Computed values

## BaCoNiP$_2$ in I$\bar{4}$m2, #119
r2SCAN meta-GGA results
elastic constant (C11): 172 GPa
elastic constant (C12): 17.8 GPa
elastic constant (C13): 61.8 GPa
elastic constant (C33): 122 GPa
elastic constant (C44): 51.7 GPa
elastic constant (C66): 46.7 GPa